{"formula": "Br2 Cl4 H1 Os1", "sg": "C2/m, No. 12", "xc": "HSE06+D3", "remark": "another spin order may be lower", "net magnetic moment per formula unit [μB]": 3.00}
{"formula": "Ga2 Ge1 O5", "sg": "Pnnm, No. 58", "xc": "r2SCAN meta-GGA", "net magnetic moment per formula unit [μB]": 0.00}
{"formula": "Cu6 O8 Si1", "sg": "F-43m, No. 216", "xc": "DFT (PBEsol)", "remark": "another spin order may be lower", "net magnetic moment per formula unit [μB]": 4.57}
{"formula": "MoBr3", "sg": "Pmmn", "xc": "HSE06 hybrid DFT", "remark": "in its own antiferromagnetic order", "net magnetic moment per formula unit [μB]": 0.00}